| crystal | symmetry | system | method | result |
|---|---|---|---|---|
| Ba4Ga2O7 | P2_1/c | neutral V_O center, lattice site 4e, (x, y, z) = (0.28, 0.72, 0.23), at the O-rich chemical potential | DFT-r2SCAN | ΔEf without atomic relaxation 4.91 eV; net magnetic moment change Δμ 0.0 μB |
| BaLa2Te4 | Pnma | neutral La vacancy, site 4c at 0.44 0.25 0.89, La-rich | r²SCAN+rVV10 | ΔEf without atomic relaxation 7.33 eV; net magnetic moment change Δμ 1 μB |
| trinickel tetrasulfide (Ni3S4) | Fd-3m | neutral V_S center, S-rich | DFT-r2SCAN | ΔEf without atomic relaxation 2.01 eV; net magnetic moment change Δμ -0.5 μB |
| Ag3CuIn4Te8 | P-4 | neutral V_Ag center, 1a position, fractional coordinates 0, 0, 0, silver-rich environment | r²SCAN+rVV10 | ΔEf without atomic relaxation 0.70 eV |